Computed values

[r2SCAN] As₂Ir₂Ra (I4/mmm): ΔEf = -0.69 eV/atom
[r2SCAN] Sc3Se2S2 (C2/m): 3d orbital population per Sc atom (occupied states) = 1.7, 4p orbital population per Se atom (occupied states) = 4.8, normalized first moment of the occupied Se 4p projected density of states about EF = -4.35 eV, 3p orbital population per S atom (occupied states) = 4.8, normalized first moment of the occupied S 3p projected density of states about EF = -4.28 eV
[PBEsol] Fe3Si (Fm-3m), Mn substituting for Fe (next to 4 Fe and 4 Si), 8.33% Mn (remark: doubtful): lattice parameter a = 5.522 Å, mean dopant-site bond length (CN = 8) = 2.401 Å, ΔV/V (per-atom volumes) = -0.396 %
[HSE06] Ag2AuIrS4 (Pbam): atomic volume = 19.9 Å³/atom
[r2SCAN] Hf2TiC3 (Pnma): unscreened Drude plasma frequency ħω_p = 3.37 eV, minimum unscreened ħω_p over polarizations = 3.29 eV, lowest plasmon excitation energy = 16.57 eV, αs (opaque sample) = 51 %, T_vis of a 10 nm film = 30 %, spectral width of the hyperbolic regime = 0.00 eV
[r2SCAN] HfV4O12 (Pbcn), (001) surface: surface ionisation energy = 8.78 eV
[r²SCAN+SOC] CaGe3S4 (Cmcm) (remark: The undoped crystal's own electrons and holes change the coefficient by 10 μV/K or more up to 10¹⁸ per cm³ at 900 K, and the second set's often at heavier doping and lower temperature too. Those values hang on the gap, and on giving electrons and holes the same relaxation time. r2SCAN usually makes a gap too narrow. HSE06 gives these bands a gap of 1.10 eV): Seebeck coefficient S (undoped, DOS scattering, 600 K) = 510 μV/K, Seebeck coefficient S (undoped, DOS scattering, 900 K) = 386 μV/K
[TASK] O₄PdTc (P2₁/c): density of states within about 0.4 eV of the Fermi energy = 0.478 states/eV per atom
[r2SCAN] Ag₂Ba₃Zn₄ (C2/m): unscreened plasma frequency = 3.87 eV, root mean square (RMS) electron velocity on the Fermi surface = 5.20 ×10⁵ m/s, ρλ = 18.6 ×10⁻¹⁶ Ω m², lowest plasma frequency ωp = 3.39 eV, plasma frequency along the direction where it is highest = 4.19 eV, figure of merit ρλ along the optimal transport axis = 17.3 ×10⁻¹⁶ Ω m²
[r2SCAN] Pd₃Sr (R3̄m): unscreened plasma frequency = 2.75 eV, root mean square (RMS) electron velocity on the Fermi surface = 2.46 ×10⁵ m/s, ρλ = 19.9 ×10⁻¹⁶ Ω m², lowest plasma frequency ωp = 2.11 eV, plasma frequency along the direction where it is highest = 3.02 eV, figure of merit ρλ along the optimal transport axis = 16.3 ×10⁻¹⁶ Ω m²
[r2SCAN] (112)-oriented CuSi₂Ti₂Zn surface (Pmn2₁): specific surface energy = 1.71 J m⁻²
[r²SCAN+SOC] stannite-type CuGaSe₄Zn₂, holes (remark: The undoped crystal's own electrons and holes change the coefficient by 10 μV/K or more up to 10¹⁸ per cm³ at 900 K, and the second set's often at heavier doping and lower temperature too. Those values hang on the gap, and on giving electrons and holes the same relaxation time. r2SCAN usually makes a gap too narrow. HSE06 gives these bands a gap of 1.73 eV): maximum S²σ/τ at 300 K = 14 ×10¹⁰ W/(m K² s), maximum S²σ/τ at 600 K = 40 ×10¹⁰ W/(m K² s), maximum S²σ/τ at 900 K = 59 ×10¹⁰ W/(m K² s)
[r2SCAN] CrO₆PdTi (P4₂nm): paramagnetic Curie–Weiss temperature = 25 K
[SOGGA] GeSi10C (P3m1), -2% biaxial strain in the (0001) plane: ΔE vs. the undeformed cell = 10.12 meV/atom, average of the two in-plane principal stresses (tension taken as positive) = -4.331 GPa
[r2SCAN] FeCuSb2O6 (R3): magnetic moment per atom = 0.50 μ_B/atom
[r²SCAN+rVV10] C₂₂H₂₈N₂O₂S₂ (C2): hole effective mass at 25° from the normal to the ab plane = 4.2 m_0, mh* at 8° from [101̄] = 7.4 m_0, m*h,b = 29 m_0
[HISS] MgGaAlSeSTe2 (P1), +1.5% biaxial strain in the (010) plane: theoretical bandgap = 2.96 eV
[r²SCAN+rVV10] Fm-3m Li2O(111) on 4H SiC(11-20): work of interfacial separation = 1.66 J m⁻², smallest cross-interface atomic separation = 1.66 Å, potential step due to the interface dipole = -2.75 eV
[PBEsol] lanthanum orthotantalate (I4₁/a): lattice parameter a = 5.377 Å, lattice constant c = 11.46 Å, volumetric mass density = 7.696 g/cm3, mean nearest-neighbour (NN) spacing = 1.978 Å, minimum interatomic distance = 1.878 Å
[r²SCAN+SOC] FePd4Au3 (P4/mmm): magnetocrystalline anisotropy constant = -0.68 MJ/m³, magnetocrystalline anisotropy energy = -0.53 meV per magnetic atom, μ₀M_spin = 0.38 T
[PET-OMat-S+D3(BJ) (machine-learned potential)] AuAlS2 (R-3m): frequency of the lowest Γ-point optical mode (negative values denote imaginary frequencies) = 73.49 cm⁻¹
[r²SCAN with HSE06 band edges] S₅Sc₄Se (C2/m), missing Se atom, in the growth environment that most promotes this defect (remark: further charges may be stable): charge-state +2 formation energy (EF at the VB maximum) = 0.14 eV, charge-state +1 formation energy (EF at the VB maximum) = 1.06 eV, charge-state 0 formation energy (EF at the VB maximum) = 2.03 eV
[AM05] cobalt mononitride (F4̄3m) (remark: without LO-TO splitting): highest-frequency Γ mode without LO–TO splitting = 644 cm⁻¹
[r²SCAN+rVV10] Fm-3m MgO(100) on Pmn21 AgCu2PS4(010): work of interfacial separation = 0.378 J m⁻², smallest cross-interface atomic separation = 2.76 Å, potential step due to the interface dipole = -0.153 eV